zinc-blende magnesium sulfide; Meep, on r²SCAN with the gap of HSE06; wire grid's extinction ratio at 365 nm: 0.0 dB; wire grid's transmittance at 365 nm: 96 %